Formula & Symmetry & Functional & Result & measured \\
\hline
Y3Mg4 & I4/mmm & DFT (r2SCAN) & shear modulus μ 25.2 GPa; modulus of elasticity 62.5 GPa; Poisson's coefficient ν 0.24; mass per unit volume 3.17 g/cc; inverse volume compressibility 40.2 GPa; universal anisotropy factor AU 2.0 & - \\
CaPd2Sn & No. 194 & DFT (r2SCAN) & shear modulus μ 33.8 GPa; modulus of elasticity 86.6 GPa; Poisson's coefficient ν 0.28; mass per unit volume 7.44 g/cc; inverse volume compressibility 59.8 GPa; universal anisotropy factor AU 0.51 & - \\
ZnGeO3 & P3112 & DFT (r2SCAN) & shear modulus μ 57 GPa; modulus of elasticity 154 GPa & - \\
olivine-type Lu2ZnS4 & - & DFT (r2SCAN) & shear modulus μ 34.7 GPa; modulus of elasticity 90.0 GPa; Poisson's coefficient ν 0.30; mass per unit volume 5.68 g/cc; inverse volume compressibility 74.1 GPa; universal anisotropy factor AU 0.03 & - \\
MgNi2O3(O2) & No. 63 & r²SCAN+U & shear modulus μ 31.4 GPa; modulus of elasticity 82.6 GPa; Poisson's coefficient ν 0.31; mass per unit volume 3.49 g/cc; inverse volume compressibility 69.1 GPa; universal anisotropy factor AU 3.9 & - \\
Mg6Sn5Bi & No. 71 & DFT (r2SCAN) & shear modulus μ 8.2 GPa; modulus of elasticity 23.4 GPa; Poisson's coefficient ν 0.42; mass per unit volume 5.46 g/cc; inverse volume compressibility 49.4 GPa; universal anisotropy factor AU 5.1 & - \\
Y3RuIn5 & No. 189 & DFT (r2SCAN) & shear modulus μ 42.3 GPa; modulus of elasticity 107 GPa; Poisson's coefficient ν 0.26; mass per unit volume 7.22 g/cc; inverse volume compressibility 74.2 GPa; universal anisotropy factor AU 0.23 & - \\
Mn3Ir & No. 194 & DFT (r2SCAN) & shear modulus μ 56 GPa & - \\
Cu2HgSnTe2S2 & No. 5 & r²SCAN+rVV10 & shear modulus μ 21.7 GPa; modulus of elasticity 58.3 GPa; Poisson's coefficient ν 0.34; mass per unit volume 6.33 g/cc; inverse volume compressibility 61.3 GPa; universal anisotropy factor AU 0.85 & - \\
CdSb2O5 & No. 61 & DFT (r2SCAN) & shear modulus μ 47 GPa; modulus of elasticity 122 GPa & - \\
CaPt5Si12 & C2/m & DFT (r2SCAN) & shear modulus μ 64 GPa; modulus of elasticity 168 GPa & - \\
ZnIn2SnP4 & No. 82 & r²SCAN+rVV10 & shear modulus μ 38 GPa; modulus of elasticity 98 GPa & - \\
Mn5Si3-type Y5Si3 & - & r²SCAN+rVV10 & shear modulus μ 58 GPa; modulus of elasticity 139 GPa & - \\
Mo2Ir2PtB5 & No. 44 & DFT (r2SCAN) & shear modulus μ 156 GPa; modulus of elasticity 398 GPa; Poisson's coefficient ν 0.27; mass per unit volume 12.8 g/cc; inverse volume compressibility 292 GPa; universal anisotropy factor AU 0.06 & - \\
ZnBeTe2 & No. 33 & r²SCAN+rVV10 & shear modulus μ 32.5 GPa; modulus of elasticity 81.8 GPa; Poisson's coefficient ν 0.26; mass per unit volume 5.46 g/cc; inverse volume compressibility 56.2 GPa; universal anisotropy factor AU 0.22 & - \\
BaGeS3 & No. 14 & r²SCAN+rVV10 & shear modulus μ 15.3 GPa; modulus of elasticity 40.4 GPa; Poisson's coefficient ν 0.32; mass per unit volume 4.09 g/cc; inverse volume compressibility 37.6 GPa; universal anisotropy factor AU 2.1 & BaGeS3 (orthorhombic): density 3.83 g/cm³ (calculated from X-ray cell) \\